Simulation summary

When orthorhombic molybdenum nickel boride is calculated with DFT-r2SCAN, the 44 component of the elastic stiffness tensor in Voigt notation is 199 GPa, the 55 component of the elastic stiffness tensor in Voigt notation is 249 GPa and the 66 component of the elastic stiffness tensor in Voigt notation is 199 GPa.
When mobile electrons in WMoS4 [No. 164] is calculated with HSE06 with spin–orbit coupling, the thermopower S with 1e+18 carriers/cm³ at 600 K is -646 uV/K, the thermopower S with 1e+19 carriers/cm³ at 600 K is -449 uV/K, the thermopower S with 1e+20 carriers/cm³ at 600 K is -258 uV/K and the thermopower S with 1e+21 carriers/cm³ at 600 K is -104 uV/K.
When monoclinic CaSi2O5 is calculated with DFT-r2SCAN, the G is 76.5 GPa, the Young's modulus of elasticity is 201 GPa, the Poisson's ratio σ is 0.32, the density is 3.64 g cm⁻³, the inverse volume compressibility is 175 GPa and the Ranganathan–Ostoja-Starzewski anisotropy index is 4.3. Experiment gives it a bulk modulus of 178.2 GPa (titanite structure, A2/a, isothermal, high-pressure phase, K' fixed at 4, high-pressure X-ray diffraction).
We ran DFT-PBEsol on Cd2ZnTe3 [No. 36] and found that its me* is 0.07 m_0.
We ran HSE06 with spin–orbit coupling on mobile electrons in Ca2Mg2As2O [No. 139] and found that its max. power factor/τ (T = 300 K) is 3.3 ×10¹⁰ W/(m K² s), its max. power factor/τ (T = 600 K) is 9.0 ×10¹⁰ W/(m K² s) and its max. power factor/τ (T = 900 K) is 16 ×10¹⁰ W/(m K² s).
When neptunium trisulfide [No. 11] is calculated with r²SCAN+rVV10, the G is 19.1 GPa, the Young's modulus of elasticity is 48.5 GPa, the Poisson's ratio σ is 0.27, the density is 5.84 g cm⁻³, the inverse volume compressibility is 31.4 GPa and the Ranganathan–Ostoja-Starzewski anisotropy index is 1.7.
When BaLa2S4 [No. 122] is calculated with r²SCAN+rVV10, the vibrational free energy F_vib at T = 50 K is 30 meV/atom, the vibrational free energy F_vib at T = 100 K is 26 meV/atom, the vibrational free energy F_vib at T = 200 K is 7 meV/atom, the vibrational free energy F_vib at T = 298 K is -24 meV/atom, the vibrational free energy F_vib at T = 600 K is -160 meV/atom and the vibrational free energy F_vib at T = 1000 K is -400 meV/atom.
When Sr2AcSbO6 [No. 14] is calculated with r²SCAN shifted to the HSE06 gap, the long-wavelength refractive index is 1.88, the ion-clamped dielectric constant is 3.53, the refractive index at a wavelength of 589 nm is 1.91, the long-wavelength birefringence is 0.018, the birefringence value (Δn) at λ = 589 nm is 0.019 and the Abbe coefficient is 45.
We ran DFT-HSE06 on TeSe [No. 63] and found that its calculated energy band gap is 0.00 eV. When Se0.5Te0.5 (alloy, P3121) is measured, the optical gap is 0.75 eV (approximate, nominal composition, optical absorption).
When La2Cu4AuSi3 [P-4m2] is calculated with DFT-r2SCAN, the Fermi-level DOS including spin-orbit effects is 0.37 per eV per atom.
When Tb3Co2Ge4 [No. 12] is calculated with DFT-r2SCAN, the DOS at the Fermi level is 0.46 per eV per atom.
When C2H8Br3CdN [No. 14] is calculated with r²SCAN+rVV10, the K/G is 2.53, the speed of longitudinal sound waves is 2.64 km/s, the transverse acoustic velocity is 1.35 km/s, the mean sound speed is 1.51 km/s, the Debye temperature is 188 K and the minimum lattice thermal conductivity is 0.52 W m⁻¹ K⁻¹.
When positive charge carriers (holes) in Co3InSnS2 [No. 166] is calculated with r²SCAN with spin–orbit coupling (remark: The undoped crystal's own electrons and holes change the coefficient by 10 μV/K or more up to 10¹⁹ per cm³ at 300 K, up to 10²⁰ at 600 K and up to 10²¹ at 900 K, and the second set's often at heavier doping and lower temperature too. Those values hang on the gap, and on giving electrons and holes the same relaxation time. r2SCAN usually makes a gap too narrow. HSE06 gives these bands a gap of 0.62 eV), the thermopower S with 1e+18 carriers/cm³ at 600 K is 73 uV/K, the thermopower S with 1e+19 carriers/cm³ at 600 K is 93 uV/K, the thermopower S with 1e+20 carriers/cm³ at 600 K is 200 uV/K and the thermopower S with 1e+21 carriers/cm³ at 600 K is 118 uV/K.
We ran DFT-r2SCAN on YbPd3B [Pm-3m] and found that its per-atom electron population of the occupied B(2p) states is 2.5 and its occupied B 2p band centre relative to EF is -4.42 eV.
We ran DFT-r2SCAN on Cu2IrO6 [Pnnm] and found that its avg. Bader charge (Cu) is 1.39 e, its avg. Bader charge (Ir) is 2.26 e and its avg. Bader charge (O) is -0.84 e.
We ran mBEEF on AgAuIn2 [No. 38] and found that its DOS within ~0.2 eV of EF is 0.291 states/eV per atom.
When YAu2Si2 [No. 129] is calculated with DFT-r2SCAN, the avg. Bader charge (Y) is 1.80 e, the avg. Bader charge (Au) is -1.29 e and the avg. Bader charge (Si) is 0.39 e.
We ran DFT-r2SCAN on Pb2BiIrO8 [No. 65] and found that its V/N is 13.8 Å³/atom.
When Na2CaGe6O14 [No. 5] is calculated with DFT-HSE06, the calculated minimum vertical gap between the valence and conduction bands is 4.99 eV and the calculated band gap with SOC is 4.77 eV.
We ran DFT-HSE06 on fluorine substituting for selenium (F_Se) in wurtzstannite copper zinc silicon selenide (site 2a: 0 0.35 0.87) and found that its (-/+) level relative to the valence band maximum is 1.33 eV and its (-/+) level's depth below the conduction band minimum is 0.42 eV.
We ran AM05 on CrPd2 [No. 69] and found that its DOS within ~0.4 eV of EF is 0.890 states/eV per atom and its highest spin magnetic moment among all atomic sites is 2.307 μ_B.
When K2Li2ThSe4 [C2/m] is calculated with r²SCAN+rVV10, the absolute value of the nuclear quadrupole coupling constant of lithium is 0.031 MHz, the highest-frequency Li NQR line is 0.018 MHz, the Vzz(Th) is 13.3 ×10²¹ V/m², the quadrupole asymmetry parameter for thorium is 0.10, the absolute value of the nuclear quadrupole coupling constant of thorium is 1000 MHz and the highest-frequency Th NQR line is 299 MHz.
We ran DFT-r2SCAN on CaCd2Cl6 [No. 58] and found that its magnetic moment per atom is 0.00 μB per atom.
We ran DFT-PBEsol on Mo2H [I41/amd] (remark: doubtful) and found that its phonon-limited basal-plane resistivity at 300 K is 82.66 micro-ohm cm, its ρc (phonon-limited, 300 K) is 95.47 micro-ohm cm, its electron-phonon interaction constant lambda is 1.749 and its electronic mean free path ℓ at 300 K is 1.232 nm.